First-principles data

trigonal NbHf5C4 (P-3m1) was studied in MACE-MPA-0 (machine-learned potential), where its cell volume V (Z = 1) equals 149.5 Å³.
Within PBEsol, trigonal Zn2ZrCu3 (P-3m1) is found to have a cell volume V (Z = 1) of 84.42 Å³.